Computed values

## K2YCuSe3 [P21/m]
DFT-HSE06 results
theoretical E<sub>g</sub>^dir: 0.57 eV
ρ: 3.86 g/cm3
energy relative to the most stable decomposition products: 63 meV per atom

## cubic CaNbF<sub>6</sub>
DFT-r2SCAN results
theoretical E<sub>g</sub>^dir: 0.67 eV

## Li3AuTe2 [Ibam]
r²SCAN+rVV10 results
theoretical E<sub>g</sub>^dir: 2.34 eV

## rhombohedral ordered In<sub>0.5</sub>Ga<sub>0.5</sub>Te [#160]
HSE06+D3 results
theoretical E<sub>g</sub>^dir: 0.84 eV
ρ: 5.87 g/cm3
energy relative to the most stable decomposition products: 23 meV per atom

## BaHfSiO5 [P-1]
DFT-r2SCAN results
theoretical E<sub>g</sub>^dir: 5.13 eV

## BiAl(BO3)2 [C2]
DFT-HSE06 results
theoretical E<sub>g</sub>^dir: 6.14 eV

## orthorhombic Ba<sub>3</sub>ZrO<sub>5</sub> [#38]
DFT-HSE06 results
theoretical E<sub>g</sub>^dir: 4.24 eV

## monoclinic Rb<sub>3</sub>AcF<sub>6</sub> [#14]
DFT-HSE06 results
theoretical E<sub>g</sub>^dir: 7.65 eV